Simulation summary

Compound; Theory; Remark; Result
V-terminated V2AlC(0001) (211 MAX type)–TiN(001) interface; r²SCAN+rVV10; -; "work of separation 3.11 J/m²; work of adhesion (at most twice the metal's surface energy) 3.11 J/m²; contact angle 42 degrees; spacing 2.02 Å"
Pbam Bi2Al4O9(001) on Pnma Sr2Si(001); r²SCAN+rVV10; -; "work of separation 0.97 J/m²; shortest distance across 2.36 Å; interface dipole 0.22 eV"
P213 CoSi(100) on R-3m Bi2Te2Se(0001); r²SCAN+rVV10; this method failed a lab check: work of separation; work of separation 0.75 J/m²
rocksaline MgMoN2(10-12)/tetragonal Ga2AsP(100) [zincblende (110)] junction; r²SCAN+rVV10; -; "work of separation 1.42 J/m²; shortest distance across 1.64 Å; interface dipole 0.44 eV"